Calculated properties

compound, symmetry, system, functional, 50% thermal conductivity accumulation frequency [1/cm], 90% thermal conductivity accumulation frequency [1/cm]
CuP2, P21/c, at 600 K, DFT (r2SCAN), 51, 162